MnBO3 [P-1, #2] by r²SCAN+U → Mn 3d orbital occupancy per atom 4.9, barycentre of the filled part of the Mn 3d band referenced to the valence band edge Ev -4.15 eV, B 2p orbital occupancy per atom 1.0, barycentre of the filled part of the B 2p band referenced to the valence band edge Ev -6.20 eV, O 2p orbital occupancy per atom 5.0, barycentre of the filled part of the O 2p band referenced to the valence band edge Ev -4.59 eV
Ba2YO4 [I4/mmm, #139] by r2SCAN meta-GGA → unscreened Drude plasma frequency ħω_p 1.55 eV, lowest of the three principal unscreened plasma energies 1.12 eV, lowest plasmon energy ħω_pl 0.95 eV, spectral width of the transmission window above the plasmon 0.02 eV, fraction of incident sunlight absorbed by an opaque specimen 72 %, T_vis of a 10 nm film 98 %
Cs2Ag3Cu3Ge8Si6S24 [R3, #146], neutral vacancy on the Ge sublattice by r²SCAN+rVV10 → M_tot(with vacancy) − M_tot(pristine) 2 Bohr magnetons
Mg2Rh5SiP2 [P4/mbm, #127] by r2SCAN meta-GGA → Mg-site Vzz 1.20 ×10²¹ V/m², asymmetry parameter η of the Mg EFG tensor 0.55, magnitude of the Mg quadrupole coupling constant 5.77 MHz, highest-frequency Mg NQR line 1.64 MHz, Si-site Vzz -0.83 ×10²¹ V/m², asymmetry parameter η of the Si EFG tensor 0.00